Cs2Mn3Te4 [Ibam] by GGA-PBE -> magnetic moment 0.00 μB/formula unit